We ran r2SCAN meta-GGA on La$_5$NiAg$_4$ (space group P4/mmm) and found that its unit-cell volume (Z = 1) is 265.0 Å³.

We ran MACE-MPA-0 (machine-learned potential) on PtCu$_3$ (space group C2/m) and found that its unit-cell volume is 104.4 Å³, its number of formula units Z is 2 and its volume per atom is 13.06 Å³.

When PtCo$_3$Ge$_2$Si$_2$ (space group Pm) is calculated with rev-vdW-DF2, the unit-cell volume (8 atoms) is 107.4 Å³.

When Ti$_5$Ru$_6$As (space group Immm) is calculated with r2SCAN+D3(BJ), the unit-cell volume is 335.8 Å³ and the number of atoms in the cell is 24.

When CaZn (space group Pm-3m) is calculated with HISS, the unit-cell volume (2 atoms) is 51.34 Å³ and the volume per atom is 25.67 Å³.

When ordered InSe$_{0.75}$S$_{0.25}$ (space group P$\bar{6}$m2) is calculated with r2SCAN+D3(BJ), the unit-cell volume (16 atoms) is 461.6 Å³ and the volume per atom is 28.85 Å³.

When ZrV$_2$CN$_2$ (space group P3m1) is calculated with PET-OMat-S (machine-learned potential), the unit-cell volume is 60.48 Å³, the number of formula units Z is 1 and the volume per atom is 10.08 Å³.

We ran r2SCAN meta-GGA on Cu3CoS4 (space group I-42m) and found that its unit-cell volume is 274.2 Å³, its number of formula units Z is 2 and its volume per atom is 17.14 Å³.